formula, space group, system, functional, remark, result
BaSc2Te4, Pnma, "Te vacancy, site 4c at 0.38 0.25 0.53", DD-RSH-CAM, further charges may be stable, (+2/+1) double donor level above the valence band 1.07 eV; (+2/+1) double donor level below the conduction band 0.09 eV; (+1/0) donor level above the valence band 1.14 eV; (+1/0) donor level below the conduction band 0.02 eV
Mn6Co5Ge, Cmmm, -, DFT-r2SCAN, -, elastic tensor component C11 268 GPa; elastic tensor component C12 3.6 GPa; elastic tensor component C13 52.8 GPa; elastic tensor component C22 281 GPa; elastic tensor component C23 64.2 GPa; elastic tensor component C33 160 GPa
Be5ZnAs2Se3, No. 119, "bands: hse06, direction: fastest, kelvin: 300, field: 100, length: 50", ensemble Monte Carlo (on r²SCAN's valleys corrected by HSE06), with couplings borrowed from higher states, "drift velocity of electrons in an electric field of 100 kV/cm 0.29 10⁷ cm/s; mean electron energy ⟨E⟩ (F = 100 kV/cm) 0.048 eV; average electron velocity over the first 50 nm at 100 kV/cm 0.29 10⁷ cm/s; longitudinal electron mobility (∥ E, Monte Carlo) 32 cm²/Vs"
OsSb2, No. 58, -, "a learned potential, quasi-harmonic to first order, on a structure that the potential relaxed and DFT didn't", -, linear thermal expansion coefficient α_c at 300 K calculated with a machine learning interatomic potential 5.8 10⁻⁶/K
Zr2RuAl3, No. 166, -, DFT-r2SCAN, -, ⟨V_Bader⟩(Zr) 16.0 Å³; ⟨V_Bader⟩(Ru) 30.2 Å³; ⟨V_Bader⟩(Al) 13.4 Å³
TlYbI3, No. 63, -, r²SCAN+rVV10, -, energy above the convex hull 0.0 meV atom⁻¹; atomisation energy per atom 3.13 eV/atom; calculated density 6.55 g/cc; spin-orbit-corrected formation energy per atom -1.273 eV/atom
Pb3ZrTi2O9, No. 25, -, DFT-r2SCAN, signs depend on the cell's orientation, 51 component of the linear electro-optic tensor r -34.9 pm/V; 42 component of the linear electro-optic tensor r -21.4 pm/V; 13 component of the linear electro-optic tensor r -7.27 pm/V; 23 component of the linear electro-optic tensor r -7.12 pm/V; 33 component of the linear electro-optic tensor r -3.56 pm/V
LaCr(PO4)2, P-3, -, r²SCAN+U, -, ⟨μ_spin(Cr)⟩ including induced moments 3 μB
Pnma ZrGe(110) on P4/nmm Bi2OS2(001), -, -, r²SCAN+rVV10, this method failed a lab check: work of separation, separation work 1.47 J m-2
HgZn3S2Te2, No. 160, -, DFT-r2SCAN, -, calculated density 5.854 g/cc; mean NN distance 2.466 Å; lattice parameter along the a axis 4.133 Å; lattice parameter c 41.19 Å; average nearest-neighbor distance at the 4-coordinate Hg site 2.763 Å
Sb6S4Te5, No. 12, "2D sheet, 1L", PET-MAD-S 1.6+D3(BJ) (machine-learned potential), -, cleaving energy 0.34 J m-2
NiPdAg2O4, P2/m, +2% biaxial strain in the (001) plane, DFT-r2SCAN, -, calculated E_gap 0.20 eV
SrThP2S8, P42/mbc, -, r²SCAN+rVV10, -, energy above the convex hull 0.0 meV atom⁻¹; atomisation energy per atom 4.58 eV/atom; calculated density 3.57 g/cc; spin-orbit-corrected formation energy per atom -1.244 eV/atom
KMnP4O12, No. 12, -, r²SCAN+U shifted to the HSE06 gap, -, threshold energy for direct absorption of 1 per micrometer 3.97 eV; calculated optical absorption onset relative to E_g 0.35 eV; threshold energy for direct absorption of 10 per micrometer 5.53 eV; optical absorption coefficient for vertical transitions at a wavelength of 589 nm 0.00 per μm; η_max of an ideal 0.5 μm thick solar cell (direct transitions only) 0.1 %
ThCr4Al8, No. 139, -, DFT-r2SCAN, -, number of electrons in occupied 3p states per Al atom 2.2; DOS-weighted average of E − E_F over occupied Al 3p states -3.71 eV
Bi2MoO6(1 1 1) surface, No. 41, -, DFT-r2SCAN, -, surface energy σ 0.58 J m-2
RbZnInBr6, P312, -, PBEsol+D3(BJ), -, harmonic mean of the directional hole effective masses 1.449 m₀
C13H10CdCl2N6, No. 2, -, DFT-HSE06, -, "calculated smallest direct band-gap energy E_g,dir 3.80 eV; calculated E_g^SOC 3.76 eV"
Be2SSe, No. 115, -, PBEsol0, -, calculated E_g^dir 4.221 eV
B2 PdAl, No. 221, -, DFT-r2SCAN, -, elastic stiffness c44 91.34 GPa; Poisson's ratio (Voigt–Reuss–Hill average) 0.345; isotropic aggregate V_P 5.651 km s⁻¹; transverse acoustic velocity v_T in polycrystalline form 2.746 km s⁻¹; Debye temperature from elastic constants 379.2 K
La3PtCu, No. 2, -, DFT-r2SCAN, -, volume 29.1 Å³ per atom
PrMnGeO5, No. 2, at 600 kelvin, r²SCAN+U, -, "κ_L 2.7 W/mK; isotopically pure lattice thermal conductivity 2.7 W/mK; phonon thermal conductivity for a grain size of 100 nm 2.2 W/mK; phonon thermal diffusivity 0.89 mm²/s; C_V/V 3.04 MJ/(m³ K); anharmonic linewidth/frequency (heat-capacity-weighted, %) 4.2"
NiCuZn2(1 0 1) surface, No. 123, spin-paired calculation, DFT-r2SCAN, -, vacuum work function 4.60 eV
TiTaSi(1 1 1) surface, No. 69, -, DFT-r2SCAN, -, surface energy σ 2.42 J m-2